- MnCuAgF₆ (P4₂nm): r2SCAN+U volume 12.8 Å³ per atom
- Pa₄TlLi₃S₁₂ (Im-3): r²SCAN nearest neighbours (Li–S) 2.61 Å, nearest neighbours (Pa–S) 2.64 Å, nearest neighbours (Tl–S) 3.53 Å
- Cd₄HgSe₅ (R3m), T = 300 K: r2SCAN+rVV10 cubic forces at classical thermal displacements percent of harmonic 25, four phonon percent of heat carrying phonons scattering 36, tunnelling percent of conductivity 8
- AlZnAsS (R3m): LDA (remark: doubtful) mean electronic relative permittivity 7.812, long-wavelength refractive index (mean over directions) 2.795
- Rb₂LiLaB₂O₆ (P2₁/c), T = 300 K: r²SCAN frequency below which heat is carried in 100 nm grains (50%) 39 cm-1, frequency below which heat is carried in 100 nm grains (90%) 273 cm-1
- CoMnZrP₂ (I-4m2): r²SCAN electrons per atom (filled shells, P 3p) 3.6, band centre from the Fermi level (filled shells, P 3p) -5.79 eV
- Ag₅RhMg₆ (Immm): r²SCAN bulk modulus 77 GPa
- Mg6Si2NF (Fm-3m): PBEsol (remark: without LO-TO splitting) highest zone-center phonon frequency 572 cm⁻¹
- CdAg₄Ge₂S₇ (Cc), hole carriers: r2SCAN + SOC (remark: The undoped crystal's own electrons and holes change the coefficient by 10 μV/K or more up to 10¹⁸ per cm³ at 900 K, and the second set's often at heavier doping and lower temperature too. Those values hang on the gap, and on giving electrons and holes the same relaxation time. r2SCAN usually makes a gap too narrow. HSE06 gives these bands a gap of 1.85 eV) highest power factor over relaxation time (300 K) 6.0 ×10¹⁰ W/(m K² s), highest power factor over relaxation time (600 K) 8.3 ×10¹⁰ W/(m K² s), highest power factor over relaxation time (900 K) 8.8 ×10¹⁰ W/(m K² s)
- TiMnSr₂O₆ (P4/mmm), V_{O}⁰, μ_O at the O-rich limit: PBEsol formation energy 2.79 eV
- Ba6MgZnO8 (R32): r²SCAN (remark: doubtful) hole mass (harmonic mean over directions) 1.145 m_e
- ScCuZnAl (F-43m): HSE06 lowest optical phonon at the zone centre (negative if imaginary) 129.8 cm⁻¹